{"formula": "L12 FePd3", "xc": "r2SCAN+D3", "spin moment of iron [μB]": 3.55, "spin moment of palladium [μB]": 0.36, "lab value": "ordered moment 2.7 μB (Cu3Au type, for Fe), ordered moment 0.34 μB (Cu3Au type, for Pd)"}